Computed values

Compound	Space group	Functional	Remark	Result
F6 Li1 Na1 Zr1	P312	PBEsol	-	volume of the conventional unit cell 112.2 Å³; number of atoms in the cell 9; volume per atom 12.46 Å³
rock-salt ZrN	Fm-3m	r²SCAN	-	volume of the conventional unit cell 96.57 Å³; number of atoms in the cell 8
Bi1 Na1 O2	P2_1/m	PBE	-	volume of the conventional unit cell 152.8 Å³; number of formula units Z 2
Ga1 N2 Y1	C2/m	r²SCAN	-	volume of the conventional unit cell 299.1 Å³; number of formula units Z 6
Ba2 Ge1 O12 Sr2 Ti3	Pn-3m	PBEsol	-	volume of the conventional unit cell 478.8 Å³; number of formula units Z 2
Cs1 Te5 Ti1 U1	Pmma	r2SCAN+rVV10	-	volume of the conventional unit cell 538.1 Å³; number of formula units Z 2; volume per atom 33.63 Å³
ordered Cs0.5Rb0.5Cu2F6	C2	r2SCAN+U+rVV10	-	volume of the conventional unit cell 519.8 Å³; number of atoms in the cell 36; volume per atom 14.44 Å³
Fe2AlGaGe2	P4mm	HISS	-	volume of the conventional unit cell (6 atoms) 82.75 Å³
B2 ZrCo	Pm-3m	RPBE	-	volume of the conventional unit cell (Z = 1) 33.52 Å³; volume per atom 16.76 Å³
Ge2 Ni1 Pd1	Pmn2_1	r²SCAN	-	volume of the conventional unit cell (Z = 2) 118.4 Å³
Mo2 Si8 Ti1 W1	P4/mmm	PET-OMat-S (machine-learned potential)	-	volume of the conventional unit cell 165.0 Å³; number of formula units Z 1; volume per atom 13.75 Å³
Ca3 Ga2 N4	C2/c	r²SCAN	-	volume of the conventional unit cell 491.8 Å³; number of atoms in the cell 36
Ba2PbSnO6	P4/mmm	r²SCAN	-	volume of the conventional unit cell (Z = 1) 150.0 Å³; volume per atom 15.00 Å³
Al3 Cu1 Pt1 Ti1	Amm2	EAM (force field)	doubtful: it relaxed to a cell whose proportions differ from the given one's by over 8%	volume of the conventional unit cell (Z = 2) 183.7 Å³
Cd1 Ga4 Mg1 O8	F-43m	GFN1-xTB (tight binding)	-	volume of the conventional unit cell 648.0 Å³; number of formula units Z 4
Ag2 Mg6 Zn1	Immm	r²SCAN	-	volume of the conventional unit cell (Z = 4) 726.1 Å³